Simulation summary

Q: What does LDA+SOC give for MnPdP in Pmmn (spins up-up-down-down) (remark: doubtful: it includes the strain energy of another functional's geometry)?
A: The energy difference ΔE with respect to the FM-initialised solution is 96.57 meV per Mn atom.